Task: estimate the r2SCAN+rVV10 result for tetragonal LuVO4 (110) covered by cubic ZrN (100) (remark: this method failed a lab check: work of separation).
Answer: work of separation per unit area 1.59 J m-2

Task: estimate the r2SCAN+rVV10 result for TiN(001) on Ti-ended Ti5Si3(10−11) (Mn5Si3 structure).
Answer: interface separation energy 2.33 J m-2, W_adh (upper limit 2 × metal surface energy) 2.33 J m-2, Young's contact angle 72 ° and equilibrium interfacial distance d0 1.80 Å

Q: What does r2SCAN+rVV10 give for cubic Si (110) covered by β-DyH2 (111) (remark: this method failed a lab check: work of separation)?
A: The work of separation per unit area is 2.07 J m-2.

Task: estimate the r2SCAN+rVV10 result for monoclinic Ta2O5 (100) covered by rhombohedral MgB9N (0001).
Answer: work of separation per unit area 1.48 J m-2, shortest nearest-neighbour distance across the interface 1.42 Å and dipole potential step across the interface -0.934 eV

Task: estimate the r2SCAN+rVV10 result for P-4m2 InGaSb2(100) [zincblende (110)] on F-43m GaN(110).
Answer: work of separation per unit area 1.06 J m-2, shortest nearest-neighbour distance across the interface 2.03 Å and dipole potential step across the interface 0.13 eV

Task: estimate the r2SCAN+rVV10 result for trigonal CaCd2As2 (0001) covered by cubic CeO2 (111).
Answer: work of separation per unit area 0.62 J m-2, shortest nearest-neighbour distance across the interface 2.38 Å and dipole potential step across the interface 0.26 eV

Task: estimate the r2SCAN+rVV10 result for tetragonal BaCu2O2 (100) covered by body-centered tetragonal Pa (110) (remark: this method failed a lab check: work of separation).
Answer: work of separation per unit area 2.09 J m-2

Task: estimate the r2SCAN+rVV10 result for cubic YIr2 (110) covered by tetragonal TaRu (101).
Answer: work of separation per unit area 4.54 J m-2, shortest nearest-neighbour distance across the interface 2.49 Å and Φ(film) − Φ(substrate) 0.0585 eV

Task: estimate the r2SCAN+rVV10 result for F-43m CdTe(100) on Fm-3m MgO(100).
Answer: work of separation per unit area 0.423 J m-2, shortest nearest-neighbour distance across the interface 2.38 Å and dipole potential step across the interface 1.47 eV

Q: What does r2SCAN+rVV10 give for cubic MgSe2 (110) covered by trigonal SnS2 (0001)?
A: The work of separation per unit area is 0.260 J m-2, the shortest nearest-neighbour distance across the interface is 2.79 Å and the dipole potential step across the interface is 0.0446 eV.

Q: What does r2SCAN+rVV10 give for cubic HfO2 (110) covered by β-TeO3 (01-12)?
A: The work of separation per unit area is 1.19 J m-2, the shortest nearest-neighbour distance across the interface is 2.05 Å and the dipole potential step across the interface is 2.65 eV.

Task: estimate the r2SCAN+rVV10 result for chalcopyrite CuAlTe2 (110) covered by tetragonal SnF4 (001).
Answer: work of separation per unit area 0.62 J m-2, shortest nearest-neighbour distance across the interface 1.67 Å and dipole potential step across the interface 2.28 eV

Q: What does r2SCAN+rVV10 give for trigonal BaSb2O6 (11-20) covered by hexagonal WN (10-10) (remark: this method failed a lab check: work of separation)?
A: The work of separation per unit area is 1.99 J m-2.

Q: What does r2SCAN+rVV10 give for TiO2 (100) (P4_2/mnm) covered by trigonal BaMg2Sb2 (10-11)?
A: The work of separation per unit area is 0.74 J m-2, the shortest nearest-neighbour distance across the interface is 1.99 Å and the dipole potential step across the interface is -1.55 eV.

Task: estimate the r2SCAN+rVV10 result for cubic Co2MnSi (110) covered by cubic LaPb3 (110), fit 2.
Answer: work of separation per unit area 2.13 J m-2, shortest nearest-neighbour distance across the interface 2.62 Å and Φ(film) − Φ(substrate) -0.860 eV

Task: estimate the r2SCAN+rVV10 result for cubic Ar (111) covered by hexagonal LaZn5 (0001) (remark: this method failed a lab check: work of separation).
Answer: work of separation per unit area 0.141 J m-2

Task: estimate the r2SCAN+rVV10 result for tetragonal MoO2 (100) covered by cubic HfB12 (110).
Answer: work of separation per unit area 2.76 J m-2, shortest nearest-neighbour distance across the interface 1.28 Å and Φ(film) − Φ(substrate) -1.28 eV

Task: estimate the r2SCAN+rVV10 result for rhombohedral RbSmO2 (0001) covered by face-centered cubic Pb (111) (remark: this method failed a lab check: work of separation).
Answer: work of separation per unit area 0.271 J m-2

Q: What does r2SCAN+rVV10 give for I4/mcm CuAl2(101) on Cmcm SrSn(001)?
A: The work of separation per unit area is 1.51 J m-2, the shortest nearest-neighbour distance across the interface is 2.58 Å and the Φ(film) − Φ(substrate) is 1.25 eV.

Q: What does r2SCAN+rVV10 give for cubic HfPdSn (100) covered by face-centered cubic Pd (100) (remark: this method failed a lab check: work of separation)?
A: The work of separation per unit area is 3.79 J m-2.

Q: What does r2SCAN+rVV10 give for Fm-3m Ni(111) on P-4m2 CdZnTe2(100) [zincblende (110)] (remark: this method failed a lab check: work of separation)?
A: The work of separation per unit area is 1.49 J m-2.

Task: estimate the r2SCAN+rVV10 result for t-ZrO2 (001) covered by tetragonal Bi2OS2 (001).
Answer: work of separation per unit area 0.39 J m-2, shortest nearest-neighbour distance across the interface 2.75 Å and dipole potential step across the interface -0.26 eV

Q: What does r2SCAN+rVV10 give for tetragonal CuGaS2 (103) covered by body-centered cubic Nb (110), fit 4 (remark: this method failed a lab check: work of separation)?
A: The work of separation per unit area is 2.88 J m-2.

Q: What does r2SCAN+rVV10 give for stannite-type Cu2CdGeTe4 (001) covered by CrB-type NiB (010) (remark: this method failed a lab check: work of separation)?
A: The work of separation per unit area is 0.995 J m-2.